Calculated properties

[r²SCAN] Sr2Fe3O3Se2 (Pbam, no. 55), calculated at 600 K: a-axis κ_ph within one 100 nm crystallite = 1.1 W m-1 K-1, single-grain lattice thermal conductivity κ_l (b axis, 100 nm grain) = 0.72 W m-1 K-1, phonon thermal conductivity in the c direction inside one 100 nm grain = 1.8 W m-1 K-1
[OFR2] body-centered cubic Na (remark: from a calculation that gave no moduli): elastic modulus C44 = 6.6 GPa, elastic modulus C66 = 6.6 GPa; vs expt.: C44 4.3 GPa (single crystal, 298 K)
[r²SCAN+rVV10] Cu2HgGeS4 (001) deposited on InGaP2 (001) [zincblende (100)]: work per unit area to separate the interface into two free surfaces = 1.49 J m-2, shortest film–substrate distance = 2.24 Å, dipole potential step across the interface = -0.250 eV
[r²SCAN+rVV10] Tl2LaCeS4 (thallium lanthanum cerium sulfide) (P2/m, no. 10): atomic volume = 28 Å³ per atom